r2SCAN+rVV10 predicts that cubic Cs2KIrI6 (space group Fm-3m) has a Bader volume averaged over Cs sites of 42.9 Å³, a Bader volume averaged over K sites of 20.1 Å³, a Bader volume averaged over Ir sites of 18.2 Å³ and a Bader volume averaged over I sites of 49.2 Å³.